According to r2SCAN+rVV10, a rutile-type RuO2(101)/orthorhombic InGaN2(110) [wurtzite (10-10)] stack has a shortest interatomic distance across the interface of 1.92 Å and an interface dipole barrier of 0.294 eV.